SiGe7 (P-4m2)
functional: HSE12
unit cell volume: 179.2 Å³
number of formula units Z: 1
volume per atom: 22.39 Å³

La4Ni3O10 (Cmce)
functional: BLYP
unit cell volume: 882.0 Å³
number of formula units Z: 4

PtTe2 (P-3m1)
functional: r2SCAN+D3(BJ)
unit cell volume: 74.42 Å³
number of atoms in the cell: 3
volume per atom: 24.81 Å³

Bi1 Li3 O4 (P2/c, #13)
functional: PBE
unit cell volume: 170.1 Å³
number of formula units Z: 2

Ga7 In1 Mg4 Te16 (P-4, #81)
functional: r²SCAN
unit cell volume: 930.2 Å³
number of formula units Z: 1

Cs2 F4 O2 Os1 (C2/m, #12)
functional: SevenNet-l3i5+D3(BJ) (machine-learned potential)
unit cell volume (Z = 2): 343.0 Å³

LiLa2RuO6 (P21/c)
functional: PBEsol
unit cell volume (20 atoms): 240.8 Å³

B4 Ta3 V1 (Pmm2, #25)
functional: MACE-MPA-0 (machine-learned potential)
unit cell volume: 86.79 Å³
number of atoms in the cell: 8
volume per atom: 10.85 Å³

Al1 Sn1 (Pm-3m, #221)
functional: SevenNet-0 (machine-learned potential)
unit cell volume: 45.57 Å³
number of atoms in the cell: 2

Co1 Fe2 P2 Ru1 (Pmc21, #26)
functional: r²SCAN
unit cell volume: 135.5 Å³
number of atoms in the cell: 12

Ag2 Cr2 Se6 U1 (C2/m, #12)
functional: r²SCAN
unit cell volume (22 atoms): 499.4 Å³

Hf1 Se2 (Pca21, #29)
functional: PBEsol
unit cell volume (Z = 4): 266.1 Å³